1. CaCP2 (space group R-3m): PET-OMat-S (machine-learned potential) unit-cell volume (hexagonal axes) 329.9 Å³, number of atoms in the cell 12
2. TlSrIn2Br5 (space group Cmc21): r2SCAN+rVV10 unit-cell volume (Z = 4) 1342 Å³